{"compound": "β-LiAsSe2", "method": "PW91", "cell volume (16 atoms) [Å³]": 358.6, "volume per atom [Å³]": 22.41}
{"compound": "Sr2SeI2", "space_group": "#164", "method": "r2SCAN+D3(BJ)", "cell volume [Å³]": 194.2, "number of formula units Z": 1}
{"compound": "BaLa3As3S", "space_group": "P4/nmm", "method": "r2SCAN", "cell volume [Å³]": 489.0, "number of atoms in the cell": 16}
{"compound": "Hf3YO", "space_group": "#221", "method": "r2SCAN", "cell volume [Å³]": 96.70, "number of formula units Z": 1}
{"compound": "Pb2Cs2O3", "space_group": "#199", "method": "r2SCAN", "cell volume [Å³]": 760.2, "number of atoms in the cell": 28, "volume per atom [Å³]": 27.15}
{"compound": "Mg2Ba2AsSbF2", "space_group": "#99", "method": "r2SCAN", "cell volume [Å³]": 199.2, "number of atoms in the cell": 8}
{"compound": "CoMgH3", "space_group": "#62", "method": "r2SCAN", "cell volume (Z = 4) [Å³]": 144.2}
{"compound": "BiInRb2I6", "space_group": "#146", "method": "r2SCAN", "cell volume (hexagonal axes) [Å³]": 1465, "number of formula units Z": 3}
{"compound": "AlGaPt2", "space_group": "#4", "method": "r2SCAN+rVV10", "cell volume [Å³]": 116.4, "number of atoms in the cell": 8}
{"compound": "CuRbF6", "space_group": "#148", "method": "r2SCAN", "cell volume (hexagonal axes, 24 atoms) [Å³]": 346.3, "volume per atom [Å³]": 14.43}
{"compound": "ZnCoIrTa", "space_group": "#216", "method": "rMS-RPBEl", "cell volume (16 atoms) [Å³]": 224.8}
{"compound": "Zr2Li6O7", "space_group": "#15", "method": "r2SCAN", "cell volume (Z = 4) [Å³]": 625.2}
{"compound": "YNa5O4", "space_group": "#71", "method": "r2SCAN", "cell volume (Z = 2) [Å³]": 285.0, "volume per atom [Å³]": 14.25}
{"compound": "TlCl2", "space_group": "P42/mnm", "method": "r2SCAN", "cell volume (Z = 2) [Å³]": 184.4}
{"compound": "Ni2GaAs", "space_group": "Pmn21", "method": "r2SCAN+rVV10", "cell volume (8 atoms) [Å³]": 105.8, "volume per atom [Å³]": 13.23}
{"compound": "Ta3Nb4", "space_group": "I4/mmm", "method": "r2SCAN", "cell volume [Å³]": 252.4, "number of formula units Z": 2}
{"compound": "1T-TaS2", "space_group": "#164", "method": "r2SCAN+rVV10", "cell volume [Å³]": 58.45, "number of formula units Z": 1}
{"compound": "Tm4Ba3O9", "space_group": "#155", "method": "HSE06", "cell volume (hexagonal axes, Z = 3) [Å³]": 781.0}
{"compound": "Al2Cu4ZrHf", "space_group": "#187", "method": "r2SCAN", "cell volume [Å³]": 120.9, "number of formula units Z": 1}
{"compound": "BiAgOTe", "space_group": "#129", "method": "PBEsol", "cell volume [Å³]": 164.3, "number of formula units Z": 2}
{"compound": "CaAg2GeS4", "space_group": "I222", "method": "PET-OMat-S (machine-learned potential)", "cell volume (Z = 2) [Å³]": 364.5}
{"compound": "B1 AlN", "method": "MEAM (force field)", "cell volume [Å³]": 68.48, "number of atoms in the cell": 8}
{"compound": "bromellite (BeO)", "method": "PBEsol", "cell volume [Å³]": 27.52, "number of atoms in the cell": 4, "volume per atom [Å³]": 6.880}
{"compound": "Y2Cu3AlGa", "space_group": "Cm", "method": "LDA", "cell volume (Z = 2) [Å³]": 236.6}
{"compound": "InIr5Ca2Si2", "space_group": "#127", "method": "r2SCAN", "cell volume (Z = 2) [Å³]": 332.6}
{"compound": "SnAgSiP3", "space_group": "#1", "method": "PBEsol", "cell volume [Å³]": 129.5, "number of formula units Z": 1}
{"compound": "NbW2CN2", "space_group": "#44", "method": "r2SCAN", "cell volume (24 atoms) [Å³]": 268.1}
{"compound": "Ti8C5", "space_group": "#166", "method": "PBEsol", "cell volume (hexagonal axes, 39 atoms) [Å³]": 470.7, "volume per atom [Å³]": 12.07}
{"compound": "CdZn3SSeTe2", "space_group": "#25", "method": "Stillinger-Weber (force field)", "cell volume [Å³]": 208.4, "number of atoms in the cell": 8}
{"compound": "α-quartz SiO2", "method": "Tersoff (force field)", "cell volume (9 atoms) [Å³]": 123.7, "volume per atom [Å³]": 13.74}
{"compound": "CuMg", "space_group": "#221", "method": "r2SCAN", "cell volume (2 atoms) [Å³]": 30.36, "volume per atom [Å³]": 15.18}
{"compound": "ZnCd2Se3", "space_group": "#36", "method": "r2SCAN", "cell volume [Å³]": 640.1, "number of formula units Z": 4}